Simulation summary

- Cr6Rh5Ir in Immm: r2SCAN mean net atomic charge of Cr from Bader analysis 0.83 e, mean net atomic charge of Rh from Bader analysis -0.78 e, mean net atomic charge of Ir from Bader analysis -1.11 e
- Cs4HFBr2 in P2/m: r2SCAN Γ-point frequency of the computational cell's topmost phonon branch 538.1 cm⁻¹
- Hf6RuGa2 in P-62m, (21-30) face: r2SCAN E_surf 1.98 J/m²
- NiIr5Ga6 in P2/m: r2SCAN reflectivity at 450 nm 44 %, reflectivity at 550 nm 48 %, reflectivity at 633 nm 52 %, reflectivity at 650 nm 53 %
- Ag3BrF5 in C2/m: r2SCAN magnetic moment 0.00 μB per atom
- Pd6Cu5S in Immm: r2SCAN mean net atomic charge of Pd from Bader analysis -0.14 e, mean net atomic charge of Cu from Bader analysis 0.24 e, mean net atomic charge of S from Bader analysis -0.36 e
- C8H20NiO4P2S4 in P21/c: r2SCAN+rVV10 effective hole mass parallel to b 16 mₑ, hole effective mass along [001] 21 mₑ
- monolayer MoTe2 contacted by 1T-TaS2: r2SCAN+rVV10 ideal work of separation (unrelaxed) 0.319 J/m², vertical separation d_z at the interface 3.47 Å, contact work function 5.19 eV, vacuum level shift on adding the 2D layer -0.322 eV